r²SCAN predicts that MnFe3Pt12 (P4/mmm, tetragonal) has a ρλ along the worst axis of 14.1 ×10⁻¹⁶ Ω m² and a degree of spin polarization of the current of 3 %.
r²SCAN gives SrIrPdIn2 (P4/nmm) a ρλ along the worst axis of 24.1 ×10⁻¹⁶ Ω m².
r²SCAN predicts that La6Si2C (P21/c) has a ρλ along the worst axis of 80.3 ×10⁻¹⁶ Ω m² and a degree of spin polarization of the current of 33 %.
r²SCAN gives BaAl5 (P6/mmm, hexagonal) a ρλ along the worst axis of 14.9 ×10⁻¹⁶ Ω m².
r²SCAN gives ordered Mg0.8Zn0.2In (P4/mmm, tetragonal) a ρλ along the worst axis of 12.6 ×10⁻¹⁶ Ω m².
r²SCAN gives Y2Zn6In (P-3m1, trigonal) a ρλ along the worst axis of 13.4 ×10⁻¹⁶ Ω m².
r²SCAN gives Y3Pd13B2 (P6/mmm, hexagonal) a ρλ along the worst axis of 19.4 ×10⁻¹⁶ Ω m².
r²SCAN predicts that CaScPt2Zn (I-4m2, tetragonal) has a ρλ along the worst axis of 20.8 ×10⁻¹⁶ Ω m².